Calculated properties

* ZrTaN2 (P-6m2, No. 187): PET-OMAD-S (machine-learned potential) volume of the unit cell (4 atoms) 44.07 Å³, volume per atom 11.02 Å³
* VNb3C2P2 (P3m1): HSE06 volume of the unit cell (Z = 1) 101.9 Å³
* Nb2VS9 (P2_1/m, No. 11): r2SCAN+rVV10 cell volume V (24 atoms) 441.4 Å³
* La3LuO6 (P-6m2, No. 187): r²SCAN volume of the conventional unit cell (Z = 1) 175.7 Å³
* Cu2MoO5 (Cm, No. 8): r²SCAN cell volume V 191.7 Å³, number of formula units Z 2
* YNbO4 (P-4m2): PBE cell volume 69.83 Å³, number of formula units Z 1
* Mg2FeTeO6 (P1, No. 1): r2SCAN+U cell volume V 108.3 Å³, number of formula units Z 1
* Be2PO2F5 (Cm, No. 8): PBE conventional cell volume (40 atoms) 1012 Å³, volume per atom 25.29 Å³
* CaLaPdSi3 (Fmmm): r²SCAN unit cell volume (48 atoms) 1030 Å³, volume per atom 21.46 Å³
* In2SeS (Pmn2_1, No. 31): PET-MAD-S 1.6+D3(BJ) (machine-learned potential) volume of the conventional unit cell 201.9 Å³, number of formula units Z 2
* ScS2 (C2/m, No. 12): MACE-MPA-0+D3(BJ) (machine-learned potential) unit cell volume 229.4 Å³, number of atoms in the cell 12
* W2Al3 (P4/m, No. 83): LDA volume of the conventional unit cell 146.8 Å³, number of atoms in the cell 10